Calculations on the (0001) surface of Y-Mg-Pd-Ga compound Y3Mg3PdGa2 [P-62m, hexagonal] (Mg3Ga2-terminated, with Y3Pd beneath) with r²SCAN yield an E_vac − E_F of 3.54 eV.
With BEEF-vdW, we obtain for the (110) surface of Cr-Ru-Ir-Ga compound CrRuIrGa [F-43m, cubic] (10.5 Å thick) (remark: not the ground state) an E_vac − E_F of 4.88 eV.
With MGGAC, we obtain for an ordered Hf0.5Zr1.5Au(110) slab [P4mm, tetragonal] (9.2 Å thick) an E_vac − E_F of 3.96 eV.
Calculations on an Yb2MgS4 thiospinel(110) slab (terminated by half a plane of YbS2, with YbMgS2 beneath) with r²SCAN yield an E_vac − E_F of 5.12 eV.
Calculations on the (100) surface of tungsten silicide (W4Si3) [I-43d, cubic] with r²SCAN yield an E_vac − E_F of 4.68 eV.
Calculations on the (111) surface of FeAl3 [P42/mnm] (no spin) with r²SCAN yield an E_vac − E_F of 4.24 eV.
With r²SCAN, we obtain for the (211) surface of Mo3Co2N [P4132] (ending in Mo over 2 Mo) an E_vac − E_F of 4.01 eV.
Calculations on a (001) film of magnesium palladium arsenide (MgPd2As) (thickness: approx. 8 Å, indexing: ordered cell, substitution: In for outermost Mg) with r²SCAN yield an E_vac − E_F of 4.68 eV.